Computed values

[RPA+ on HSE06's orbitals] corundum aluminium oxide, V(O)-mediated N(O) diffusion, q=+1 (remark: this method missed its lab check): migration barrier (in all three dimensions) = 2.76 eV
[HSE] tetragonal strontium titanium oxide, interstitial silver (Agᵢ) diffusion, q=+1: migration barrier (in all three dimensions) = 1.29 eV
[r2SCAN+U on a learned potential's paths] orthorhombic lanthanum titanium trioxide, lanthanum diffusion via vacancies, ion charge: 3, path: the easiest: migration barrier = 2.63 eV
[HSE06 on a learned potential's paths] CsErS₂ [P6₃/mmc, No. 194], interstitial cesium (Csᵢ) diffusion, ion charge: 1, path: the easiest: migration barrier = 0.16 eV